DFT results

crystal	space group	method	remark	result
NiTa7	I4/mmm	EAM (force field)	-	cell volume V 274.1 Å³; number of atoms in the cell 16; volume per atom 17.13 Å³
S6Ta3Ti	P6_322	r2SCAN+rVV10	-	cell volume V 356.2 Å³; number of atoms in the cell 20
ScSe4Te	C2/m	vdW-DF3-opt2	-	cell volume V (Z = 2) 307.3 Å³
Hf2N4TiV	Cmmm	SCAN	doubtful	cell volume V 169.3 Å³; number of formula units Z 2; volume per atom 10.58 Å³
ZnHg5Se4Te2	P3m1	DFT (LDA)	-	cell volume V (Z = 1) 346.6 Å³; volume per atom 28.88 Å³
AgAlSe3SiTe	P1	DFT-PBEsol	-	cell volume V 177.1 Å³; number of atoms in the cell 7; volume per atom 25.30 Å³
Mg2Au3Ag3Hg	Cm	DFT-PBEsol	-	cell volume V (18 atoms) 311.7 Å³
CuF4Mn	P-1	r2SCAN+U	-	cell volume V (12 atoms) 146.2 Å³
ZrGeO4 (zirconium germanate)	Cmmm	DFT-r2SCAN	-	cell volume V 133.3 Å³; number of formula units Z 2; volume per atom 11.11 Å³
Fe2KS3	Cmcm	PET-OMat-S (machine-learned potential)	-	cell volume V 535.2 Å³; number of atoms in the cell 24
Ga4Mo	Immm	PET-OMat-S (machine-learned potential)	-	cell volume V (10 atoms) 176.0 Å³; volume per atom 17.60 Å³
Zn5Hg2Se7	R3m	Stillinger-Weber (force field)	-	cell volume V (hexagonal axes) 1016 Å³; number of formula units Z 3
HfS2Se2Zr	Cm	PET-MAD-S 1.6+D3(BJ) (machine-learned potential)	-	cell volume V (12 atoms) 286.6 Å³; volume per atom 23.89 Å³
NiAs-type palladium monotelluride	-	DFT-PBE	-	cell volume V (Z = 2) 88.13 Å³
Mg2N3Ta	Immm	B3LYP	-	cell volume V (Z = 2) 125.4 Å³
CsNbTe3	P6_3mc	r2SCAN+rVV10	-	cell volume V 357.1 Å³; number of formula units Z 2